Calculated properties

r2SCAN, harmonic predicts that ZrP2O6 (R-3) has a ratio of the lowest phonon gap's upper edge to its lower (1 if there is no gap) by r2SCAN of 1.08, a zero-point energy by r2SCAN of 89.9 meV per atom, a vibrational entropy at 298 K by r2SCAN of 154.8 J/(mol K) and a harmonic heat capacity at 298 K by r2SCAN of 148.5 J/(mol K). r2SCAN, harmonic gives K₃BaSbTe (P6̄m2, No. 187) (element: Ba) a ratio of the lowest phonon gap's upper edge to its lower (1 if there is no gap) by r2SCAN of 1.05, a zero-point energy by r2SCAN of 15.5 meV per atom, a vibrational entropy at 298 K by r2SCAN of 303.0 J/(mol K), a mean frequency of Ba's vibrations by r2SCAN of 73 cm⁻¹ and a mean force constant of Ba by r2SCAN of 55 N/m. r2SCAN, harmonic gives Cs₃BaSbTe (P3m1, No. 156) (element: Ba) a ratio of the lowest phonon gap's upper edge to its lower (1 if there is no gap) by r2SCAN of 1, a zero-point energy by r2SCAN of 11.0 meV per atom, a vibrational entropy at 298 K by r2SCAN of 355.8 J/(mol K), a mean frequency of Ba's vibrations by r2SCAN of 67 cm⁻¹, a mean force constant of Ba by r2SCAN of 41 N/m and a root-mean-square displacement of Ba along one axis at 0 K by r2SCAN of 0.0486 Å. r2SCAN, harmonic gives TiCuSn (P63mc) (element: Sn) a ratio of the lowest phonon gap's upper edge to its lower (1 if there is no gap) by r2SCAN of 1, a zero-point energy by r2SCAN of 29.8 meV per atom, a vibrational entropy at 298 K by r2SCAN of 102.9 J/(mol K), a mean frequency of Sn's vibrations by r2SCAN of 140 cm⁻¹, a mean force constant of Sn by r2SCAN of 164 N/m and a root-mean-square displacement of Sn along one axis at 0 K by r2SCAN of 0.0358 Å.